Within Stillinger-Weber (force field), ZnHg$_{3}$TeSe$_{3}$ (space group Cm, #8) is found to have a cell volume V (16 atoms) of 449.0 Å³.
Within HSE06, Fe$_{5}$Ir$_{7}$ (space group Cmmm, #65) (remark: not the ground state; doubtful) is found to have a cell volume V (24 atoms) of 330.9 Å³ and a volume per atom of 13.79 Å³.
Within rMS-RPBEl, Pt$_{10}$CdSbSi$_{2}$ (space group I4/mmm, #139) is found to have a cell volume V (28 atoms) of 440.7 Å³ and a volume per atom of 15.74 Å³.
Sn$_{2}$SiGeO$_{6}$ (space group C2/m, #12) was studied in r2SCAN+D3(BJ), where its cell volume V equals 241.9 Å³, its number of atoms in the cell equals 20 and its volume per atom equals 12.10 Å³.
Mn$_{2}$FeS$_{3}$ (space group P6$_{3}$22, #182) was studied in r²SCAN, where its cell volume V (Z = 2) equals 197.8 Å³.
Within PBEsol, HfSn3O8 (space group C2/m) is found to have a cell volume V of 294.4 Å³ and a number of formula units Z of 2.
Within r²SCAN, Zr$_{5}$TiN$_{6}$ (space group C2/m, #12) is found to have a cell volume V (Z = 2) of 280.1 Å³ and a volume per atom of 11.67 Å³.
La$_{2}$SnBr$_{2}$ (space group R$\bar{3}$m, #166) was studied in optB88-vdW, where its cell volume V (hexagonal axes) equals 542.8 Å³ and its number of formula units Z equals 3.
NaLaBiI (space group P4/mmm, #123) was studied in PBE+D3(BJ), where its cell volume V equals 139.2 Å³, its number of formula units Z equals 1 and its volume per atom equals 34.81 Å³.
Hf3Ga2 (space group P4/mbm) was studied in SevenNet-l3i5 (machine-learned potential), where its cell volume V (10 atoms) equals 194.1 Å³.
BaSiP$_{2}$ (space group I$\bar{4}$2d, #122) was studied in r²SCAN, where its cell volume V equals 395.5 Å³, its number of atoms in the cell equals 16 and its volume per atom equals 24.72 Å³.
FeRu$_{5}$Si$_{4}$ (space group P4/mmm, #123) was studied in HSE06 (remark: not the ground state), where its cell volume V (Z = 1) equals 123.9 Å³ and its volume per atom equals 12.39 Å³.
Ag3Tl3Te5Se (space group Cm) was studied in HSE06, where its cell volume V (Z = 2) equals 653.7 Å³ and its volume per atom equals 27.24 Å³.
Within r²SCAN, MnCr$_{2}$S$_{4}$ (space group P6$_{3}$mc, #186) is found to have a cell volume V of 504.3 Å³ and a number of atoms in the cell of 28.
Within r2SCAN+rVV10, RbTlSe$_{2}$ (space group I4/mcm, #140) is found to have a cell volume V (16 atoms) of 487.5 Å³.
Within PBEsol, MoCd$_{6}$ (space group Fm$\bar{3}$m, #225) is found to have a cell volume V of 586.1 Å³, a number of formula units Z of 4 and a volume per atom of 20.93 Å³.